formula	symmetry	method	result
Mo2W7	P-3m1	MACE-MPA-0 (machine-learned potential)	cell volume (9 atoms) 143.5 Å³; volume per atom 15.95 Å³
Fe₂NbMg	Fm3̄m, cubic	MACE-MPA-0 (machine-learned potential)	unit cell volume 227.9 Å³; number of formula units Z 4
Cd₂CoV	P4/mmm, tetragonal	r2SCAN	volume of the unit cell 67.32 Å³; number of formula units Z 1
Cd₁₀SrBa	P6/mmm, hexagonal	PBEsol	cell volume V (12 atoms) 294.3 Å³
TlBiS2	R-3m	r2SCAN	unit cell volume (hexagonal axes, 12 atoms) 328.2 Å³
Sb₂Se₃	Pnma, orthorhombic	rev-vdW-DF2	cell volume V 571.1 Å³; number of atoms in the cell 20
AlNi₄Ti₅	P4/mmm, tetragonal	MACE-MPA-0 (machine-learned potential)	unit-cell volume 142.0 Å³; number of formula units Z 1
SnGe₂Sb	P3̄m1, trigonal	r2SCAN+rVV10	cell volume V 2064 Å³; number of formula units Z 20; volume per atom 25.80 Å³
GeSiC2	I-42d	r2SCAN	volume of the unit cell 177.4 Å³; number of formula units Z 4
K3LaTh2Te6	C2/m	r2SCAN+rVV10	volume of the conventional unit cell 876.7 Å³; number of formula units Z 2
FeSc2PuO8	Cmmm	r2SCAN+U	unit cell volume 290.6 Å³; number of formula units Z 2; volume per atom 12.11 Å³
InCd₃	Pm3̄m, cubic	r2SCAN	unit cell volume 90.70 Å³; number of formula units Z 1